PbTa₇O₉ (P4/mmm) / HSEsol / cell volume V (17 atoms) 210.6 Å³ / volume per atom 12.39 Å³
CrGeO5 (P4/n) / r²SCAN+rVV10 / cell volume V (Z = 2) 158.6 Å³